Calculated properties

YCuMgS3 (space group Cmcm) | HSE06 | net moment per formula unit 0.00 μB
MgRu(SO4)2 (space group C2/m) | HSE06 | net moment per formula unit 0.00 μB
Mn2SBr2 (space group P-3m1) | r²SCAN+rVV10 | net moment per formula unit 0.00 μB
MgCr2V2S8 (space group Imm2) | r2SCAN | net moment per formula unit 8.00 μB
U3HfSb5 (space group P6_3/mcm) | PBE | net moment per formula unit 7.8 μB
PdAgPb4 (space group I422) | r2SCAN | net moment per formula unit 0.00 μB
Ta2BAs (space group P63/mmc) | r²SCAN+rVV10 | net moment per formula unit 0.00 μB
La2MoO6 (space group I-42m) | r2SCAN | net moment per formula unit 0.00 μB
NdScSi (space group I4/mmm) | r²SCAN+rVV10 (remark: 4f moments left out) | net moment per formula unit 1.0 μB
blue bronze K3Mo10O30 | BEEF-vdW | net moment per formula unit 0.00 μB
MgCuZn (space group Imma) | r2SCAN | net moment per formula unit 0.00 μB
C15 HfW2 | r2SCAN | net moment per formula unit 0.00 μB
NpIn7 (space group Fm-3m) | r2SCAN | net moment per formula unit 0.00 μB
Mg2Co3O5 (space group I-4m2) | TPSS (remark: another spin order may be lower) | net moment per formula unit 7.87 μB
EuAg4Sn (space group F-43m) | PBEsol+SOC (remark: another spin order may be lower) | net moment per formula unit 6.85 μB
FeO2 (space group I41/amd) | r2SCAN | net moment per formula unit 0.00 μB
Ba3Bi2O (space group Pbam) | r²SCAN+rVV10 | net moment per formula unit 0.00 μB
Sr3As2 (space group R-3c) | SCAN | net moment per formula unit 0.00 μB
Na2Ti2Sb2O (space group I4/mmm) | HSE06+D3 (remark: in its own antiferromagnetic order) | net moment per formula unit 0.00 μB
Fe5Ga (space group P4/mmm) | r2SCAN (remark: another spin order may be lower) | net moment per formula unit 12.49 μB
GdZnSi3 (space group Cmmm) | r²SCAN+rVV10 | net moment per formula unit 0.00 μB
Ag2MnCl4 (space group I-4) | HSE06 (remark: another spin order may be lower) | net moment per formula unit 5.00 μB
RbCuMnTeS (space group C222_1) | PBEsol (remark: not the ground state) | net moment per formula unit 5.0 μB
iron(III) oxide (space group C2/m) | r²SCAN+U | net moment per formula unit 2.5 μB
Mg7FeO8 (space group P4/mmm) | OFR2 (remark: another spin order may be lower) | net moment per formula unit 3.99 μB
KSn2Cl5 (space group P21/c) | HSEsol | net moment per formula unit 0.00 μB
AgCrTiS4 (space group I2_12_12_1) | r2SCAN | net moment per formula unit 0.00 μB
NiCr2Se4 (space group Fd-3m) | PBEsol (remark: doubtful) | net moment per formula unit 4.41 μB
YbTiN2 (space group R-3m) | r2SCAN | net moment per formula unit 0.00 μB
Cd6Zr7Tc(BO3)14 (space group R-3) | r2SCAN (remark: the magnetic order is undecided) | net moment per formula unit 5.00 μB
CsLa2Cl8 (space group Cmmm) | r²SCAN+rVV10 | net moment per formula unit 0.00 μB
CoFeBi2O8 (space group Cmmm) | TM (remark: another spin order may be lower) | net moment per formula unit 4.39 μB